DFT (LDA) predicts that BaRhSi (P213, No. 198) (biaxial ε∥ = -1%, (110) plane) has an average DOS within approximately ±0.4 eV of the Fermi level of 0.706 states/eV per atom.